Computed values

* Mn2Al3Si3O11(OH)3 in P21/m: optB88-vdW unit-cell volume (50 atoms) 462.0 Å³
* monoclinic Ga4AlBN2As4 in No. 8: PET-OMat-S (machine-learned potential) cell volume V 428.0 Å³, number of atoms in the cell 24, volume per atom 17.83 Å³
* orthorhombic NaAuSe in No. 63: r²SCAN+rVV10 cell volume 287.0 Å³, number of atoms in the cell 12, volume per atom 23.92 Å³
* orthorhombic InYAl2N4 in No. 25: PET-OMAD-S (machine-learned potential) unit cell volume (8 atoms) 101.5 Å³
* orthorhombic Dy2Ni3B6 in No. 65: PBE volume of the unit cell 232.5 Å³, number of atoms in the cell 22
* As in Pm-3m: r²SCAN+D3(BJ) cell volume V 19.34 Å³, number of atoms in the cell 1, volume per atom 19.34 Å³
* cubic cesium lead chloride in No. 221: revPBE volume of the unit cell 198.6 Å³, number of atoms in the cell 5
* trigonal MgBe3Po2Te2 in No. 156: r²SCAN+rVV10 unit-cell volume 202.0 Å³, number of atoms in the cell 8